r²SCAN predicts that Fe₂Al₂N in P4̄m2, No. 115 has a volume of the conventional unit cell of 60.30 Å³, a number of formula units Z of 1 and a volume per atom of 12.06 Å³.
r²SCAN gives Mg3Mo2O9 in Pnma a volume of the conventional unit cell of 790.2 Å³, a number of formula units Z of 4 and a volume per atom of 14.11 Å³.
PW91 predicts that indium nitride in P6̄m2, No. 187 has a volume of the conventional unit cell (2 atoms) of 27.16 Å³.
PBE predicts that Lu2NiOs3 in R-3m has a volume of the conventional unit cell (hexagonal axes) of 304.7 Å³, a number of formula units Z of 3 and a volume per atom of 16.93 Å³.
PBE predicts that zinc-blende CdSe in F-43m has a volume of the conventional unit cell of 239.8 Å³ and a number of formula units Z of 4.
PBEsol0+SOC gives CaCdO2 in P3121 a volume of the conventional unit cell (12 atoms) of 188.8 Å³.
r²SCAN+rVV10 gives C7H6O4 in P-1 a volume of the conventional unit cell of 608.6 Å³ and a number of atoms in the cell of 68.
PBEsol gives PbGe₄Se₂Te₃ in Cm, No. 8 a volume of the conventional unit cell (Z = 2) of 511.7 Å³.
r²SCAN+rVV10 gives PbNb(BF₄)F₆ in P1, No. 1 a volume of the conventional unit cell of 178.8 Å³ and a number of atoms in the cell of 13.
PBEsol gives Y₂Mn₃CoSi₄ in P4̄m2, No. 115 a volume of the conventional unit cell of 149.2 Å³ and a number of atoms in the cell of 10.
r²SCAN gives Ba3In2O3S3 in Imm2 a volume of the conventional unit cell of 518.0 Å³ and a number of formula units Z of 2.
SevenNet-l3i5 (machine-learned potential) predicts that Ca2BiTaO6 in P21/c has a volume of the conventional unit cell of 284.3 Å³ and a number of atoms in the cell of 20.